Computed values

| compound | symmetry | functional | ΔEf [eV/atom] |
|---|---|---|---|
| Au4Ba5Sr2 | C2/m | DFT-r2SCAN | -0.59 |